monoclinic GaZr₂MoN₅ in Pm; r2SCAN; formation energy from the elements -1.1 eV/atom
Sr2AgGa in Amm2; BEEF-vdW (remark: doubtful: it relaxed to a cell whose proportions differ from the given one's by over 8%); formation energy from the elements -0.3 eV/atom
scheelite-type zirconium germanate; vdW-DF2; formation energy from the elements -2.8 eV/atom
orthorhombic Ga₄O₃ in Pnnm; r2SCAN; formation energy from the elements -1.3 eV/atom
cubic ZrCuAgZn in F4̄3m; r2SCAN; formation energy from the elements -0.1 eV/atom
tetragonal ordered BaBr₀.₅Cl₁.₅ in P4̄m2; r2SCAN+rVV10; formation energy from the elements -2.9 eV/atom
La2Zn2Ga in Cmmm; r2SCAN; formation energy from the elements -0.5 eV/atom
Fe7Co2 in P-3m1; r2SCAN+rVV10; formation energy from the elements -0.1 eV/atom
orthorhombic HfTaNb in Imma; MS1; formation energy from the elements 0.1 eV/atom
rhombohedral In₂Ga₅P₃As₄ in R3m; PBEsol; formation energy from the elements -0.3 eV/atom
rhombohedral Pb₃MgPtTe₅ in R3m; r2SCAN; formation energy from the elements -0.4 eV/atom
trigonal Mo₂CuAl₉ in P312; PBEsol; formation energy from the elements -0.2 eV/atom
tetragonal Ta₂WAl in P4/mmm; SCAN; formation energy from the elements -0.1 eV/atom
ZrFeB4 in Cmmm; r2SCAN; formation energy from the elements -0.6 eV/atom
cubic Ca₃Pt₄Al₄ in I4̄3m; r2SCAN; formation energy from the elements -1.0 eV/atom
C15H18N4 in P-1; r2SCAN+rVV10; formation energy from the elements 0.0 eV/atom
Y6C3Cl5 in C2/m; r2SCAN; formation energy from the elements -1.7 eV/atom
orthorhombic perovskite SmRhO₃; r2SCAN; formation energy from the elements -2.4 eV/atom
monoclinic Y₂Cr₂Ge₂C in C2/m; r2SCAN; formation energy from the elements -0.6 eV/atom
Heusler Ru₂TiSn in Fm3̄m; rev-vdW-DF2; formation energy from the elements -0.6 eV/atom
tetragonal Ca₂AuAl₇ in P4̄m2; SCAN; formation energy from the elements -0.4 eV/atom
monoclinic Ba₃Ru₂P₄ in C2/c; r2SCAN; formation energy from the elements -1.1 eV/atom
monoclinic DyEr₂In₃Te₆ in C2/m; r2SCAN+rVV10; formation energy from the elements -1.1 eV/atom
tetragonal Na₂InAlTe₄ in I4̄; r2SCAN+rVV10; formation energy from the elements -0.8 eV/atom